Calculated properties

CsOsTeO₆ (space group Imma, No. 74) by r²SCAN -> computed Eg^dir 0.73 eV, computed energy gap including spin-orbit interaction 0.61 eV
CdZnSe₂ (space group R3m, No. 160) by r2SCAN and r2SCAN+rVV10 -> maximum Pockels coefficient r_max 4.24 pm/V, maximum n³r 72.2 pm/V, max. EO figure of merit n³r/εr (εr parallel to the field) 7.50 pm/V
KNH₂SeO₃ (space group P2₁/c, No. 14) by r2SCAN+rVV10 -> 4p orbital population per Se atom (occupied states) 1.5, occupied Se 4p band centre relative to the VBM -5.05 eV, 2p orbital population per O atom (occupied states) 4.9, occupied O 2p band centre relative to the VBM -1.75 eV
Sc₂CH₂ (space group P3̄m1, No. 164), biaxial ε∥ = -0.5%, (0001) plane by WC -> computed bandgap energy 0.00 eV